Simulation summary

Formula	Space group	System	experiment	Theory	Result
BaFeN2	#64	-	-	DFT-r2SCAN	formation energy per atom -0.58 eV per atom
RuNi2Cu2	R-3m	(11-20) surface, 7.7 Å film	-	DFT-PBEsol	electron work function 4.58 eV
FeNiPd6	#123	-	-	DFT-r2SCAN	cell volume per atom 14.3 Å³ per atom
Pd8AgAs2	C2/m	-	-	DFT-r2SCAN	density of states at the Fermi level 0.41 per eV per atom
YSc2Pt9	P4/mmm	-	-	DFT-r2SCAN	N(EF) including spin-orbit coupling 0.74 per eV per atom; spin-orbit-corrected cohesive energy E_coh 5.92 eV per atom
CaPt2AlGa	#129	on the lattice of CaPt2AlSi	-	PET-MAD-S 1.6 (machine-learned potential)	bulk elastic modulus 116 GPa
AlAs	-	-0.75% biaxial strain in the (001) plane	unstrained AlAs (zincblende, F-43m): smallest direct gap = 3.03 eV (300 K, excitonic gap, photoluminescence)	DFT (LDA)	computed lowest direct band-gap energy E_dir 2.006 eV
La4CNCl2	#10	-	-	DFT-r2SCAN	cell volume per atom 22.8 Å³ per atom